According to HSE06, BaPtCm$_{2}$O$_{5}$ in No. 127 has a calculated bandgap energy of 3.93 eV.
According to HSE06, DySBr in No. 59 (remark: 4f levels left out) has a calculated bandgap energy of 3.75 eV.
At the HSE12s level, CaNiPdSi$_{2}$ in No. 119 shows a calculated bandgap energy of 0.00 eV.
According to r²SCAN+U, Sr$_{2}$La$_{2}$Cu$_{3}$FeO$_{10}$ in No. 55 has a calculated bandgap energy of 0.00 eV.
According to DD-RSH-CAM, Ca2HgF6 in Immm (-2.4% biaxial strain in the (001) plane) has a calculated bandgap energy of 8.51 eV.
According to HSE06, Ca2In2S5 in P-3m1 has a calculated bandgap energy of 1.66 eV.
According to HSE06, Mg$_{3}$ZnTe$_{4}$ in No. 215 has a calculated bandgap energy of 2.82 eV.
According to r²SCAN, Sc$_{3}$AuGa$_{2}$ in No. 123 has a calculated bandgap energy of 0.00 eV.